DFT results

r2SCAN gives ZnAgPd₆ in No. 12 a resistivity times mean free path along worst axis of 17.3 ×10⁻¹⁶ Ω m². r2SCAN predicts that InPd₃Ti in No. 12 has a resistivity times mean free path along worst axis of 36.2 ×10⁻¹⁶ Ω m².